r2SCAN run on tetragonal Ca4PbO5 (I4, #79), cell parameters taken from Sr4PbO5 finished: min. optical phonon freq. at Γ (imag. as negative) = 22.05 cm-1
LDA run on TlSe-type In0.5Ga0.5Te (I4/mcm, #140) (remark: doubtful) finished: min. optical phonon freq. at Γ (imag. as negative) = -47.93 cm-1
HSE06 run on cubic HfMnRuRh (F-43m, #216) finished: min. optical phonon freq. at Γ (imag. as negative) = 159.5 cm-1
PET-OMat-S (machine-learned potential) run on Pt6Al (R-3) finished: min. optical phonon freq. at Γ (imag. as negative) = -64.90 cm-1
MACE-MPA-0 (machine-learned potential) run on BaSrAuP (F-43m) finished: min. optical phonon freq. at Γ (imag. as negative) = 67.99 cm-1
PBEsol run on hexagonal AgCu6In (P-6m2, #187) finished: min. optical phonon freq. at Γ (imag. as negative) = 71.58 cm-1, ρ_ph(300 K) in the ab plane = 4.849 μΩ·cm, e-ph resistivity at 300 K (I ∥ c) = 3.535 μΩ·cm, electron-phonon coupling constant λ = 0.197, electron mean free path λ (300 K) = 24.11 nm
LDA run on tetragonal AgCuZnSiSe4 (I-4, #82), (100)-plane biaxial strain: +1% finished: min. optical phonon freq. at Γ (imag. as negative) = 47.64 cm-1
SevenNet-l3i5 (machine-learned potential) run on tetragonal Sr2Mn2OTe2F2 (I4/mmm, #139) finished: min. optical phonon freq. at Γ (imag. as negative) = 64.23 cm-1
r2SCAN run on monoclinic LuAlSi2O7 (C2, #5) finished: min. optical phonon freq. at Γ (imag. as negative) = 86.89 cm-1, average high-frequency dielectric constant = 3.083, n_∞ (orientational average) = 1.756
rVV10 run on hexagonal ordered W0.25Mo0.75S2 (P-6m2, #187), [1-100], [0001] shear strain component = +1.12% finished: min. optical phonon freq. at Γ (imag. as negative) = 17.71 cm-1
PET-OMat-S (machine-learned potential) run on tetragonal YScPt (P4/nmm, #129) finished: min. optical phonon freq. at Γ (imag. as negative) = 45.24 cm-1
PBEsol run on tetragonal ScPS (P4/nmm, #129) (remark: doubtful) finished: min. optical phonon freq. at Γ (imag. as negative) = -211.4 cm-1